DFT results

* Mo2FeCsO8 (space group P-3), at 300 K: r²SCAN+U median vg (heat carriers) 2.0 km s⁻¹
* IrTiGe (space group Pnma): r2SCAN CIELAB lightness 76, CIELAB red-green coordinate a* 2, CIELAB b* (+ yellow, − blue) 1, C*ab 2
* CdZn4O5 (space group I-4m2), Dy on Cd's site: r²SCAN with HSE06 band edges (remark: 4f levels left out) donor level (0/+) above Ev 1.86 eV, donor level (0/+) below Ec 0.02 eV
* Cr5Te4Se4 (space group C2/m): r2SCAN magnetic moment 1.10 μB per atom
* PtNiSi2 (space group Pmc21): r2SCAN formation energy per atom -0.58 eV per atom
* La2SrTeO7 (space group P21/c): r2SCAN hydrostatic pressure coefficient of the energy gap 20.3 meV/GPa, calculated derivative of the band gap with respect to ln V -2.03 eV, calculated direct-gap volume deformation potential aV -2.01 eV, inverse volume compressibility 99.9 GPa
* Cu3KF8 (space group C2/m): r2SCAN maximum sphere-projected spin moment 1.14 μB
* CuEr2RbS4 (space group Cmcm): r2SCAN D_calc 5.56 g/cc, energy above the lowest-energy combination of other phases -20 meV/atom